Q: What does DFT-HSE06 give for Zr hopping between interstitial positions in ordered zinc-blende SiGe (charge state +1, unpaired electrons: 3) (remark: If the spin changes on the way, to 1 unpaired electrons, the barrier in r2SCAN could be as low as 1.99 eV; If the spin changes on the way, to 1 unpaired electrons, the barrier in HSE06 could be as low as 2.05 eV)?
A: The 3D migration energy barrier E_m is 2.47 eV.

Q: What does RPA+ on r2SCAN's orbitals give for Cr hopping between interstitial positions in zinc-blende gallium phosphide (charge state +1, unpaired electrons: 5)?
A: The energy barrier for migration in three dimensions is 0.75 eV.

Q: What does RPA+ on r2SCAN's orbitals give for Ga migration by the interstitial mechanism in SiC (3C, charge +3) (remark: this method missed its lab check)?
A: The energy barrier for migration in three dimensions is 2.66 eV.

Q: What does RPA+ on HSE06's orbitals give for Ca hopping between interstitial positions in diamond-cubic germanium (charge state +2) (remark: The program warned of gap_may_close)?
A: The energy barrier for migration in three dimensions is 1.44 eV.

Task: estimate the DFT-HSE06 result for migration of the Sc_Zn–V_Zn pair in wurtzite zinc oxide (charge state -1).
Answer: E_mig within the (0 0 1) plane 1.26 eV and highest saddle-point energy for solute jumps 0.80 eV

Q: What does DFT-HSE06 give for Sn migration by the interstitial mechanism in Ga2O3 [C2/m] (β-phase, charge +2)?
A: The migration barrier along [0 1 0] is 1.08 eV.

Task: estimate the DFT-r2SCAN result for Al hopping between interstitial positions in zinc-blende ZnSe (charge state +3) (remark: In r2SCAN a form with the displaced host atom further from the guest, or the host further rearranged, lies up to 0.2 eV below the lowest compact form; this method missed its lab check).
Answer: energy barrier for migration in three dimensions 1.51 eV

Q: What does RPA+ on HSE06's orbitals give for Ge hopping between interstitial positions in corundum alumina (charge state +4) (remark: this method missed its lab check)?
A: The energy barrier for migration in three dimensions is 3.63 eV.

Q: What does r2SCAN+U on a learned potential's paths give for Ca vacancy migration in Ca1 Fe1 Ni2 O12 P3 [No. 74] (ion charge: 2, path: the easiest)?
A: The barrier height for migration is 0.90 eV.

Q: What does r2SCAN+rVV10 on a learned potential's paths give for Te hopping between interstitial positions in Cd1 Te2 Zn1 [No. 115] (path: the easiest)?
A: The barrier height for migration is 0.22 eV.

Task: estimate the DFT-HSE06 result for Fe hopping between interstitial positions in wurtzite beryllium oxide (charge state 0, unpaired electrons: 2).
Answer: E_mig within the (0 0 1) plane 0.65 eV

Task: estimate the DFT-r2SCAN result for Cl hopping between interstitial positions in tetragonal tin monoxide (charge state +1) (remark: this method missed its lab check).
Answer: E_mig (within the (0 0 1) plane) 1.03 eV

Task: estimate the DFT-r2SCAN result for Ga migration by the vacancy mechanism in ZnTe [F-43m] (zinc-blende, on Zn's site, paired with a vacancy of Zn, charge -1).
Answer: 3D migration energy barrier E_m 1.64 eV and highest saddle-point energy for solute jumps 1.64 eV

Q: What does DFT-HSE06 give for migration of the S_O–V_O pair in bixbyite yttrium oxide (charge state +2)?
A: The 3D migration energy barrier E_m is 2.77 eV.

Q: What does DFT-HSE06 give for Cu migration by the interstitial mechanism in HfSiO4 [I41/amd] (zircon-type, charge +2, unpaired electrons: 1)?
A: The migration barrier along [0 0 1] is 0.33 eV.

Task: estimate the DFT-r2SCAN result for migration of the N_O–V_O pair in garnet YAG (charge state -1) (remark: At the highest saddle the closed shell isn't the lowest electronic state; this method missed its lab check).
Answer: migration barrier along [1 -1 -1] 3.42 eV